When Ta2CTeS [P3m1, #156] is calculated with r2SCAN+rVV10, the exfoliation energy normalised by in-plane area is 31.3 meV/Å², the per-atom exfoliation energy is 60 meV per atom, the monolayer density of states at the Fermi level is 0.21 per eV per atom, the single-layer band overlap is 0.32 eV and the vacuum level difference between the two sides of the monolayer is 1.48 eV.
We ran r2SCAN+rVV10 on TiTe5 [Cmcm, #63] and found that its exfoliation energy normalised by in-plane area is 17.47 meV/Å².
When Ca4Se3 [R-3m, #166] is calculated with r2SCAN+rVV10, the exfoliation energy normalised by in-plane area is 94.4 meV/Å², the per-atom exfoliation energy is 200 meV per atom, the monolayer density of states at the Fermi level is 0.50 per eV per atom, the work function of the layer is 3.83 eV and the monolayer thickness t (top to bottom atomic plane) is 10.42 Å.
When LiInSn2Cl6 [R3, #146] is calculated with r2SCAN+rVV10, the exfoliation energy normalised by in-plane area is 14.3 meV/Å², the per-atom exfoliation energy is 58 meV per atom and the vacuum level difference between the two sides of the monolayer is 0.23 eV.
When CuNiMnTe3 [P21/m, #11] is calculated with r2SCAN+rVV10, the exfoliation energy normalised by in-plane area is 23.1 meV/Å², the per-atom exfoliation energy is 78 meV per atom, the monolayer density of states at the Fermi level is 0.27 per eV per atom, the work function of the layer is 4.95 eV and the single-layer total magnetization is 3 μB per formula unit.
We ran r2SCAN+rVV10 on EuSb2F12 [C2, #5] and found that its exfoliation energy normalised by in-plane area is 13.6 meV/Å², its per-atom exfoliation energy is 21 meV per atom and its monolayer ionization potential is 5.38 eV.